compound; symmetry; functional; calculated band gap [eV]
Ti4SiBi2; I4/mcm; DFT-r2SCAN; 0.00
PbCeCuS4; P21/m; DFT-r2SCAN; 0.00